Calculated properties

| formula | symmetry | method | first phonon band gap edge ratio from r2SCAN (upper/lower, 1 when there is no gap) | r2SCAN ZPE [meV per atom] | lattice vibrational entropy (r2SCAN, T = 298 K) [J/(mol K)] |
|---|---|---|---|---|---|
| ScZr₄N₅ | #87 | r2SCAN, harmonic | 1.09 | 63.5 | 183 |
| LaPd2B2C | I4/mmm | r2SCAN, harmonic | 1.26 | 61.3 | 149.4 |
| TiTaN | #129 | r2SCAN, harmonic | 1.37 | 60.7 | 66.3 |
| Zr4N5 | I4/m | r2SCAN, harmonic | 1.05 | 64.4 | 171.9 |
| LiBiS₂ | #166 | r2SCAN, harmonic | 1 | 28.6 | 145.6 |
| Ba₄Ge₃O₁₀ | #15 | r2SCAN, harmonic | 1.05 | 58.6 | 439 |
| double perovskite Cs₂KInF₆ | - | r2SCAN, harmonic | 1.21 | 33.7 | 374 |